| Compound | Symmetry | Method | Result |
|---|---|---|---|
| BiSb (bismuth antimonide) | Pm-3m | DFT (PBEsol) | unit cell volume 56.43 Å³; number of atoms in the cell 2 |
| SrTiO3 | P4mm | DFT (r2SCAN) | cell volume (5 atoms) 59.77 Å³ |
| HgZnSeTe | Pmm2 | SevenNet-l3i5 (machine-learned potential) | volume of the conventional unit cell (4 atoms) 119.9 Å³ |
| AlRuMo | I4mm | PET-OMat-S (machine-learned potential) | unit-cell volume 86.46 Å³; number of formula units Z 2 |
| TiW3C2N2 | P3m1 | DFT (r2SCAN) | cell volume V 81.98 Å³; number of atoms in the cell 8 |
| VO2F·H2O | Cm | r2SCAN+rVV10 | cell volume V (Z = 2) 141.3 Å³; volume per atom 10.09 Å³ |
| Ir (iridium) | - | vdW-DF2 | cell volume V (4 atoms) 63.36 Å³ |
| ScIn2GaO6 | P-6m2 | vdW-DF3-opt1 | volume of the unit cell 122.1 Å³; number of formula units Z 1 |
| NpAgKTe3 | Cmcm | r2SCAN+rVV10 | conventional cell volume (24 atoms) 777.1 Å³ |
| TiLaNO2 | I212121 | CHGNet 0.3.0 (machine-learned potential) | cell volume (20 atoms) 249.8 Å³ |
| α-potassium nitrate | Pnma | DFT (PBE) | volume of the unit cell 339.6 Å³; number of atoms in the cell 20 |
| Rh14FeNb | P4/mmm | DFT (r2SCAN) | volume of the unit cell 221.9 Å³; number of formula units Z 1; volume per atom 13.87 Å³ |